First-principles data

| crystal | space group | functional | calculated band-gap energy [eV] |
|---|---|---|---|
| GdMnHf$_{16}$(CN$_2$)$_9$N$_{18}$ | P3 | hybrid DFT (HSE06) | 1.8 |
| Ru2TiIn | P4/mmm | DFT (r2SCAN) | 0.0 |